DFT results

Q: What does DFT (r2SCAN) give for 189Os Mössbauer spectroscopy of As3Os2P (Pm)?
A: The ⟨δ⟩ relative to a ¹⁸⁹Ir Mössbauer source is 0.57 mm/s.